Calculated properties

CaYAgS3 (calcium yttrium silver sulfide) in P21/m; PBEsol; volume of the conventional unit cell (Z = 2): 256.6 Å³; volume per atom: 21.39 Å³
ZnAl2O4 spinel in Fd-3m; r2SCAN; volume of the conventional unit cell (Z = 8): 527.0 Å³
Cu7Cr8SbO32 in P-1; r2SCAN+U; volume of the conventional unit cell: 585.1 Å³; number of atoms in the cell: 48; volume per atom: 12.19 Å³
LiAlPb2O6 (lithium aluminum lead oxide) in Pmm2; SevenNet-0 (machine-learned potential); volume of the conventional unit cell (Z = 1): 139.6 Å³
Sr2ScZrO6 (strontium scandium zirconium oxide) in P21/c; PBEsol; volume of the conventional unit cell: 271.0 Å³; number of atoms in the cell: 20; volume per atom: 13.55 Å³
LaTaO4 (lanthanum tantalum oxide) in C2/c; PBEsol; volume of the conventional unit cell: 324.7 Å³; number of atoms in the cell: 24
NaAgGa2S2Te2 in C2; PBEsol; volume of the conventional unit cell (16 atoms): 408.3 Å³
Rb3ThBr7 (rubidium thorium bromide) in Cm; r2SCAN+rVV10; volume of the conventional unit cell: 858.9 Å³; number of atoms in the cell: 22